We ran hybrid DFT (HSE06) on sodium hydrogen selenate (space group I-4, #82) and found that its mass density is 3.310 g/cc, its average nearest-neighbor distance ⟨dNN⟩ is 1.732 angstrom, its unit-cell parameter a is 4.872 angstrom, its unit-cell edge length c is 7.058 angstrom and its average of the 4 shortest interatomic distances from the H site is 1.631 angstrom. We ran DFT (r2SCAN) on intermetallic VMoIr6 (space group P-6m2, #187) and found that its CIE 1976 lightness is 83, its redness (a*) is 0.00, its CIELAB b* is -3 and its CIE 1976 a,b chroma is 3. When AsBBaIr2 (space group I4mm, #107) is calculated with DFT-PBEsol, the electrical resistivity at 300 K is 39 uOhm cm. We ran hybrid DFT (HSE06) on spinel cobalt manganite and found that its calculated Eg^dir is 2.72 eV.